First-principles data

Crystal; Symmetry; Case; Theory; Remark; Result
ScTaO4; P21; N substituting for O (site 4 of 4), 6.25% N; r²SCAN; doubtful: the result may have an error that comes from the set-up or the analysis; avg. dopant–NN distance (4 neighbors) 2.205 Å
Ba2PtSi3; Fmmm; -; r²SCAN; -; "ε′(633 nm) 1.9; ε2 at 633 nm 6.5"
γ′-Ni3Al; Pm-3m; -; r²SCAN+rVV10; -; cell volume per atom 11 Å³/atom
Mn2FeSn3; Cmmm; Al_Sn (site 1 of 2), 1 out of 18; GGA-PBEsol; -; ΔE_sub 0.2 eV
ZrSe3(001) (P21/m)/SrAl4O7(100) (C2/c) interface; -; -; r²SCAN+rVV10; -; "W_sep 0.31 J/m2; shortest interatomic distance across the interface 2.95 Å; interface dipole barrier 0.03 eV"
hexagonal La2O3; P-3m1; Pd on La's site, in the growth that favours it most; r²SCAN with HSE06 band edges; further charges may be stable; "energy of formation for net charge +2 with the electron chemical potential at the VBM -0.22 eV; energy of formation for net charge +1 with the electron chemical potential at the VBM 0.63 eV; energy of formation for net charge 0 with the electron chemical potential at the VBM 2.25 eV; energy of formation for net charge -1 with the electron chemical potential at the VBM 3.61 eV; energy of formation for net charge -2 with the electron chemical potential at the VBM 7.04 eV"
Na2PuZr2Te6; C2/m; -; r²SCAN+rVV10; -; calculated energy gap including spin-orbit interaction 0.00 eV
Ba5Rh; Pmma; -; r²SCAN; -; cell volume per atom 51 Å³/atom